First-principles data

tetragonal CaMoO₄(001)/pyrochlore Gd₂Ti₂O₇(100) interface by r2SCAN+rVV10 -> interfacial work of separation 1.26 J m-2, minimum interfacial distance 2.19 angstrom, interface dipole 0.0462 eV
NaMnVSe₃ in P2₁/m by DFT (r2SCAN) -> magnetic moment 0.00 μB per atom